{"formula": "Y6PdAs2Se3", "sg": "C2/m", "xc": "r2SCAN", "ε′(633 nm)": 1.6, "ε″(633 nm)": 4.2}
{"formula": "Mo2B3", "sg": "Cmcm", "xc": "r2SCAN", "ε′(633 nm)": -12, "ε″(633 nm)": 23}
{"formula": "PdPt3Zn4", "sg": "I4/mmm", "xc": "r2SCAN", "ε′(633 nm)": -5.8, "ε″(633 nm)": 14}
{"formula": "Ba3Ni7B2", "sg": "R-3m", "xc": "r2SCAN", "ε′(633 nm)": 2.5, "ε″(633 nm)": 20}